With r²SCAN+rVV10 shifted to the HSE06 gap, we obtain for Tl$_3$Cr$_2$O$_8$ (R$\bar{3}$m) a calculated E$_{onset}$ − E$_g$ of 0.15 eV, an absorption threshold for vertical transitions at α = 10 μm⁻¹ of 0.91 eV, a 589 nm absorption coefficient due to k-conserving transitions of 2.5 per μm and an ideal solar conversion efficiency of a 0.5 micron thick PV cell without phonon-assisted absorption of 17.0 %.

Calculations on BaSrZnTe$_3$ (Pnma) with r²SCAN+rVV10 shifted to the HSE06 gap yield a calculated E$_{onset}$ − E$_g$ of 0.18 eV, an absorption threshold for vertical transitions at α = 10 μm⁻¹ of 3.23 eV, a 589 nm absorption coefficient due to k-conserving transitions of 0.012 per μm and an ideal solar conversion efficiency of a 0.5 micron thick PV cell without phonon-assisted absorption of 15.8 %.

Calculations on Na$_2$AcScTe$_4$ (P2/m) with r²SCAN+rVV10 shifted to the HSE06 gap yield a calculated E$_{onset}$ − E$_g$ of 0.58 eV, an absorption threshold for vertical transitions at α = 10 μm⁻¹ of 2.56 eV, a 589 nm absorption coefficient due to k-conserving transitions of 0.36 per μm and an ideal solar conversion efficiency of a 0.5 micron thick PV cell without phonon-assisted absorption of 14.6 %.

With r²SCAN+U shifted to the HSE06 gap, we obtain for Ag$_2$FeCrO$_4$ (P$\bar{3}$m1) a calculated E$_{onset}$ − E$_g$ of 0.38 eV, an absorption threshold for vertical transitions at α = 10 μm⁻¹ of 3.20 eV, a 589 nm absorption coefficient due to k-conserving transitions of 0.00 per μm and an ideal solar conversion efficiency of a 0.5 micron thick PV cell without phonon-assisted absorption of 5.6 %.

Calculations on Bi2Se2S (Immm) with r²SCAN+rVV10 shifted to the HSE06 gap yield a calculated E$_{onset}$ − E$_g$ of 0.08 eV, an absorption threshold for vertical transitions at α = 10 μm⁻¹ of 1.16 eV, a 589 nm absorption coefficient due to k-conserving transitions of 42 per μm and an ideal solar conversion efficiency of a 0.5 micron thick PV cell without phonon-assisted absorption of 24.6 %.

With r²SCAN+rVV10 shifted to the HSE06 gap, we obtain for AmIBr (Pnma) a calculated E$_{onset}$ − E$_g$ of 0.18 eV, an absorption threshold for vertical transitions at α = 10 μm⁻¹ of 3.09 eV, a 589 nm absorption coefficient due to k-conserving transitions of 0.064 per μm and an ideal solar conversion efficiency of a 0.5 micron thick PV cell without phonon-assisted absorption of 15.7 %.

Calculations on Li$_2$CrV$_3$O$_8$ (C2/c) with r²SCAN+U shifted to the HSE06 gap yield a calculated E$_{onset}$ − E$_g$ of 0.04 eV, an absorption threshold for vertical transitions at α = 10 μm⁻¹ of 1.64 eV, a 589 nm absorption coefficient due to k-conserving transitions of 31 per μm and an ideal solar conversion efficiency of a 0.5 micron thick PV cell without phonon-assisted absorption of 29.7 %.

With r²SCAN shifted to the HSE06 gap, we obtain for RaSrPb2O6 (No. 26) a calculated E$_{onset}$ − E$_g$ of 0.39 eV, an absorption threshold for vertical transitions at α = 10 μm⁻¹ of 1.68 eV, a 589 nm absorption coefficient due to k-conserving transitions of 15 per μm and an ideal solar conversion efficiency of a 0.5 micron thick PV cell without phonon-assisted absorption of 22.2 %.

With r²SCAN shifted to the HSE06 gap, we obtain for Gd$_5$Ru$_2$O$_{12}$ (C2/m) a calculated E$_{onset}$ − E$_g$ of 0.12 eV, an absorption threshold for vertical transitions at α = 10 μm⁻¹ of 2.29 eV, a 589 nm absorption coefficient due to k-conserving transitions of 0.00 per μm and an ideal solar conversion efficiency of a 0.5 micron thick PV cell without phonon-assisted absorption of 17.2 %.

With r²SCAN+rVV10 shifted to the HSE06 gap, we obtain for KSn$_2$Se$_4$ (Cm) a calculated E$_{onset}$ − E$_g$ of 0.25 eV, an absorption threshold for vertical transitions at α = 10 μm⁻¹ of 2.85 eV, a 589 nm absorption coefficient due to k-conserving transitions of 0.00 per μm and an ideal solar conversion efficiency of a 0.5 micron thick PV cell without phonon-assisted absorption of 14.6 %.

With r²SCAN+rVV10 shifted to the HSE06 gap, we obtain for SrCuCrTe$_3$ (P2$_1$/m) a calculated E$_{onset}$ − E$_g$ of 0.19 eV, an absorption threshold for vertical transitions at α = 10 μm⁻¹ of 1.51 eV, a 589 nm absorption coefficient due to k-conserving transitions of 26 per μm and an ideal solar conversion efficiency of a 0.5 micron thick PV cell without phonon-assisted absorption of 13.9 %.

With r²SCAN+rVV10 shifted to the HSE06 gap, we obtain for Rb2K2HgSb2 (R-3m) a calculated E$_{onset}$ − E$_g$ of 0.54 eV, an absorption threshold for vertical transitions at α = 10 μm⁻¹ of 2.34 eV, a 589 nm absorption coefficient due to k-conserving transitions of 2.0 per μm and an ideal solar conversion efficiency of a 0.5 micron thick PV cell without phonon-assisted absorption of 17.5 %.

Calculations on C$_{11}$H$_{11}$F$_5$O$_3$S (P$\bar{1}$) with r²SCAN+rVV10 shifted to the HSE06 gap yield a calculated E$_{onset}$ − E$_g$ of 0.09 eV, an absorption threshold for vertical transitions at α = 10 μm⁻¹ of 3.40 eV, a 589 nm absorption coefficient due to k-conserving transitions of 0.00 per μm and an ideal solar conversion efficiency of a 0.5 micron thick PV cell without phonon-assisted absorption of 1.9 %.

Calculations on CsKS$_3$ (Cmc2$_1$) with r²SCAN+rVV10 shifted to the HSE06 gap yield a calculated E$_{onset}$ − E$_g$ of 0.18 eV, an absorption threshold for vertical transitions at α = 10 μm⁻¹ of 3.66 eV, a 589 nm absorption coefficient due to k-conserving transitions of 0.00 per μm and an ideal solar conversion efficiency of a 0.5 micron thick PV cell without phonon-assisted absorption of 8.1 %.

With r²SCAN+rVV10 shifted to the HSE06 gap, we obtain for KInSiSe$_2$S (C2/m) a calculated E$_{onset}$ − E$_g$ of 0.37 eV, an absorption threshold for vertical transitions at α = 10 μm⁻¹ of 2.59 eV, a 589 nm absorption coefficient due to k-conserving transitions of 0.00 per μm and an ideal solar conversion efficiency of a 0.5 micron thick PV cell without phonon-assisted absorption of 13.2 %.

With r²SCAN shifted to the HSE06 gap, we obtain for ternary skutterudite Ge$_3$Ir$_2$S$_3$ (R$\bar{3}$) a calculated E$_{onset}$ − E$_g$ of 0.31 eV, an absorption threshold for vertical transitions at α = 10 μm⁻¹ of 2.76 eV, a 589 nm absorption coefficient due to k-conserving transitions of 2.7 per μm and an ideal solar conversion efficiency of a 0.5 micron thick PV cell without phonon-assisted absorption of 19.7 %.